Na1 O10 V4 (P21/m) was studied in r2SCAN+U, where its cell volume (30 atoms) equals 383.4 Å³.
Within r²SCAN, ordered Cu2Zn0.5Cd0.5GeSe4 (Amm2) is found to have a unit cell volume (32 atoms) of 718.7 Å³ and a volume per atom of 22.46 Å³.
Within LDA, ordered CrW0.5Mo0.5N2 (P3m1) is found to have a unit-cell volume of 140.5 Å³, a number of atoms in the cell of 16 and a volume per atom of 8.780 Å³.
MnCo3 (Pmmm) was studied in MEAM (force field), where its volume of the conventional unit cell equals 44.81 Å³, its number of atoms in the cell equals 4 and its volume per atom equals 11.20 Å³.
Within r2SCAN+rVV10, Cl6 Cs2 K1 Sc1 (R3) is found to have a cell volume (hexagonal axes) of 1022 Å³ and a number of atoms in the cell of 30.
Within MACE-MPA-0 (machine-learned potential), C1 Pt3 (R-3c) is found to have a conventional cell volume (hexagonal axes, Z = 6) of 332.1 Å³.
Within MACE-MPA-0 (machine-learned potential), Ag2VPO6 (C2/m) is found to have a unit cell volume of 533.2 Å³ and a number of atoms in the cell of 40.
Ce2MgSi2 (P4/mbm) was studied in r²SCAN, where its unit cell volume (10 atoms) equals 240.1 Å³.